According to r2SCAN0, B6P2AsSb3 (space group P3m1) has a theoretical energy gap of 1.5 eV.